At the DFT (r2SCAN) level, La(SeO3)2 (P21/c) shows a calculated min. direct gap of 0.73 eV. According to hybrid DFT (HSE06), monoclinic Cs₂Li₂CeS₄ (C2/m, no. 12) has a calculated min. direct gap of 2.34 eV, a calculated fundamental gap including spin–orbit effects of 1.97 eV and a calculated lowest direct bandgap including spin-orbit interaction of 2.20 eV. At the r²SCAN+rVV10 level, C12H11NO3S2 (P-1) shows a calculated min. direct gap of 1.17 eV. According to hybrid DFT (HSE06), orthorhombic CuPdSbS₃ (P2₁2₁2₁, no. 19) has a calculated min. direct gap of 1.34 eV, a calculated fundamental gap including spin–orbit effects of 1.31 eV and a calculated lowest direct bandgap including spin-orbit interaction of 1.31 eV. According to hybrid DFT (HSE06), monoclinic Rb₃LaU₂Te₆ (C2/m, no. 12) has a calculated min. direct gap of 1.44 eV. At the hybrid DFT (HSE06) level, cubic Sr₂ScVO₆ (Fm3̄m, no. 225) shows a calculated min. direct gap of 2.76 eV and a calculated fundamental gap including spin–orbit effects of 2.67 eV. At the hybrid DFT (HSE06) level, orthorhombic RbAlTiO₄ (Pna2₁, no. 33) shows a calculated min. direct gap of 6.15 eV and a calculated fundamental gap including spin–orbit effects of 6.15 eV. According to hybrid DFT (HSE06), monoclinic Tl₃Ce₂MnS₆ (C2/m, no. 12) has a calculated min. direct gap of 0.37 eV. At the hybrid DFT (HSE06) level, cubic MgHfF₆ (Fm3̄m, no. 225) shows a calculated min. direct gap of 9.73 eV and a calculated fundamental gap including spin–orbit effects of 9.73 eV. According to hybrid DFT (HSE06), orthorhombic Cs₂Ag₂ZrSe₄ (C222, no. 21) has a calculated min. direct gap of 3.12 eV. At the hybrid DFT (HSE06) level, tetragonal CuGa₃As₂Se₂ (P4̄m2, no. 115) shows a calculated min. direct gap of 1.04 eV. According to r²SCAN+rVV10, triclinic C₁₀H₇ClN₄ (P1̄, no. 2) has a calculated min. direct gap of 2.86 eV. According to hybrid DFT (HSE06), Li2MoO3(TeO3) (P21/c) has a calculated min. direct gap of 4.35 eV, a calculated fundamental gap including spin–orbit effects of 4.23 eV and a calculated lowest direct bandgap including spin-orbit interaction of 4.31 eV. According to hybrid DFT (HSE06), cubic RuSeS (P2₁3, no. 198) has a calculated min. direct gap of 1.71 eV and a calculated fundamental gap including spin–orbit effects of 1.39 eV. According to DFT (r2SCAN), trigonal La₆MgSn₂S₁₄ (P3, no. 143) has a calculated min. direct gap of 2.68 eV and a calculated fundamental gap including spin–orbit effects of 2.42 eV. At the r²SCAN+U+rVV10 level, K3Na3VCl8 (R-3m) shows a calculated min. direct gap of 3.26 eV. According to hybrid DFT (HSE06), monoclinic Cs₃LiTh₂S₆ (C2/m, no. 12) has a calculated min. direct gap of 3.64 eV, a calculated fundamental gap including spin–orbit effects of 3.55 eV and a calculated lowest direct bandgap including spin-orbit interaction of 3.60 eV. According to HSE06+D3, triclinic Sc(AsF₆)F₂ (P1̄, no. 2) has a calculated min. direct gap of 8.03 eV and a crystal density of 2.82 g/cc. According to DFT (r2SCAN), monoclinic LiSnF₅ (C2/c, no. 15) has a calculated min. direct gap of 5.78 eV and a calculated fundamental gap including spin–orbit effects of 5.79 eV. At the DFT (r2SCAN) level, triclinic Sr₅La₁₉Bi₃S₂₉ (P1, no. 1) shows a calculated min. direct gap of 0.90 eV. At the hybrid DFT (HSE06) level, orthorhombic Cd₃TeS₂ (Fdd2, no. 43) shows a calculated min. direct gap of 1.67 eV and a calculated fundamental gap including spin–orbit effects of 1.56 eV. According to hybrid DFT (HSE06), triclinic FrSb₂S₄ (P1̄, no. 2) has a calculated min. direct gap of 2.33 eV, a calculated fundamental gap including spin–orbit effects of 1.95 eV and a calculated lowest direct bandgap including spin-orbit interaction of 2.32 eV. At the hybrid DFT (HSE06) level, scheelite-type BaWO₄ (I4₁/a, no. 88) shows a calculated min. direct gap of 6.39 eV. At the B3LYP level, A-type Pr2O3 (P-3m1) (on the r2SCAN structure) (remark: 4f levels left out) shows a calculated min. direct gap of 5.95 eV. According to r²SCAN+rVV10, monoclinic Hg₃PuSe₂Cl₆ (C2/m, no. 12) has a calculated min. direct gap of 1.03 eV and a calculated fundamental gap including spin–orbit effects of 1.05 eV. At the r²SCAN+D4 level, alpha-Bi₂O₂(SeO₃) (Aem2, no. 39) shows a calculated min. direct gap of 3.42 eV. At the DFT (r2SCAN) level, monoclinic Sn₂Te₅ (C2/m, no. 12) shows a calculated min. direct gap of 0.71 eV. At the HSE06+D3 level, monoclinic Ag₃CuTeS (P2₁, no. 4) shows a calculated min. direct gap of 1.10 eV, a calculated fundamental gap including spin–orbit effects of 0.84 eV, a crystal density of 7.92 g/cc and an energy relative to the most stable decomposition products of 57 meV atom⁻¹. At the an optimally tuned hybrid with spin-orbit coupling level, monoclinic SrSeO₄ (P2₁/c, no. 14) (at the r2SCAN geometry) shows a calculated min. direct gap of 7.64 eV. According to hybrid DFT (HSE06), monoclinic SrCO₃ (P2₁/m, no. 11) has a calculated min. direct gap of 6.67 eV and a calculated fundamental gap including spin–orbit effects of 6.52 eV. According to r²SCAN+U, triclinic Li₃Mn₃Ti₂O₁₀ (P1̄, no. 2) has a calculated min. direct gap of 2.20 eV. According to hybrid DFT (HSE06), tetragonal Ag₂CdSiSe₄ (I4̄2m, no. 121) has a calculated min. direct gap of 1.46 eV.